Calculated properties

1. CaTiNi2 in P4/mmm: r2SCAN nearest-neighbour bond length d(Ti–Ni) 2.53 Å, nearest-neighbour bond length d(Ca–Ni) 3.06 Å
2. Mg6HfS8 in Fm-3m: r2SCAN nearest-neighbour bond length d(Hf–S) 2.55 Å, nearest-neighbour bond length d(Mg–S) 2.61 Å
3. Li3Bi2PuS6 in C2/m: r2SCAN nearest-neighbour bond length d(Li–S) 2.66 Å, nearest-neighbour bond length d(Bi–S) 2.80 Å, nearest-neighbour bond length d(Pu–S) 2.80 Å
4. Rb3Au7 in Cmmm: r2SCAN first-neighbor distance r(Au–Au) 2.65 Å, nearest-neighbour bond length d(Rb–Au) 3.47 Å
5. FeAu2CrS4 in P-3m1: r2SCAN nearest-neighbour bond length d(Au–S) 2.30 Å, nearest-neighbour bond length d(Fe–S) 2.31 Å, nearest-neighbour bond length d(Cr–S) 2.37 Å
6. NaTl3Pa2S6 in C2/m: r2SCAN+rVV10 nearest-neighbour bond length d(Pa–S) 2.57 Å, nearest-neighbour bond length d(Na–S) 2.85 Å, nearest-neighbour bond length d(Tl–S) 3.14 Å
7. Zr4FeZn in P4/mcc: r2SCAN first-neighbor distance r(Fe–Fe) 2.64 Å, first-neighbor distance r(Zn–Zn) 2.64 Å, nearest-neighbour bond length d(Zr–Fe) 2.76 Å
8. MgNiPtO4 in Imma: r2SCAN+U nearest-neighbour bond length d(Mg–O) 1.96 Å, nearest-neighbour bond length d(Pt–O) 2.02 Å, nearest-neighbour bond length d(Ni–O) 2.05 Å
9. K8Cr4UO18(NO3)2 in P-1: r2SCAN nearest-neighbour bond length d(N–O) 1.25 Å, nearest-neighbour bond length d(Cr–O) 1.61 Å, nearest-neighbour bond length d(U–O) 1.81 Å, nearest-neighbour bond length d(K–O) 2.67 Å
10. Mg8PdSi2 in C2/m: r2SCAN nearest-neighbour bond length d(Mg–Pd) 2.69 Å, nearest-neighbour bond length d(Mg–Si) 2.70 Å
11. NbVNi4 in C2/m: r2SCAN first-neighbor distance r(Ni–Ni) 2.47 Å, nearest-neighbour bond length d(V–Ni) 2.53 Å, nearest-neighbour bond length d(Nb–Ni) 2.57 Å
12. Rb4PaNp3O12 in C2/m: r2SCAN nearest-neighbour bond length d(Np–O) 2.03 Å, nearest-neighbour bond length d(Pa–O) 2.07 Å, nearest-neighbour bond length d(Rb–O) 3.05 Å
13. W2MoTe2Se4 in P3m1: r2SCAN+rVV10 nearest-neighbour bond length d(W–Se) 2.55 Å, nearest-neighbour bond length d(Mo–Te) 2.69 Å
14. HfTi2Ni4As4 in Pm: r2SCAN nearest-neighbour bond length d(Ni–As) 2.30 Å, nearest-neighbour bond length d(Hf–As) 2.58 Å, nearest-neighbour bond length d(Ti–As) 2.61 Å
15. Tl2Cr3Te6 in C2/m: r2SCAN+rVV10 nearest-neighbour bond length d(Cr–Te) 2.73 Å, nearest-neighbour bond length d(Tl–Te) 3.33 Å
16. LiCaCeCl6 in P-31c: r2SCAN+U nearest-neighbour bond length d(Li–Cl) 2.60 Å, nearest-neighbour bond length d(Ca–Cl) 2.76 Å, nearest-neighbour bond length d(Ce–Cl) 2.77 Å
17. HoRhIn in P-62m: r2SCAN nearest-neighbour bond length d(Rh–In) 2.73 Å, nearest-neighbour bond length d(Ho–Rh) 2.98 Å
18. ordered Mg0.5Zn0.5InF3 in Fm-3m: r2SCAN nearest-neighbour bond length d(Mg–F) 2.03 Å, nearest-neighbour bond length d(Zn–F) 2.07 Å, nearest-neighbour bond length d(In–F) 2.89 Å
19. Ni2AgGa in P4/mmm: r2SCAN nearest-neighbour bond length d(Ni–Ag) 2.59 Å, nearest-neighbour bond length d(Ni–Ga) 2.59 Å
20. Mg2HfIn in P4/mmm: r2SCAN nearest-neighbour bond length d(Hf–In) 3.06 Å, first-neighbor distance r(Mg–Mg) 3.06 Å
21. SrCaMnS3 in Cmcm: r2SCAN nearest-neighbour bond length d(Mn–S) 2.35 Å, nearest-neighbour bond length d(Ca–S) 2.82 Å, nearest-neighbour bond length d(Sr–S) 3.07 Å
22. TlBaMnBr5 in C2/c: r2SCAN+U+rVV10 nearest-neighbour bond length d(Mn–Br) 2.51 Å, nearest-neighbour bond length d(Ba–Br) 3.09 Å, nearest-neighbour bond length d(Tl–Br) 3.15 Å
23. CsInPu2Cl8 in P2/m: r2SCAN+rVV10 nearest-neighbour bond length d(Pu–Cl) 2.66 Å, nearest-neighbour bond length d(In–Cl) 3.15 Å, nearest-neighbour bond length d(Cs–Cl) 3.35 Å
24. YSc2Ag in Pnma: r2SCAN nearest-neighbour bond length d(Sc–Ag) 2.79 Å, nearest-neighbour bond length d(Y–Ag) 2.93 Å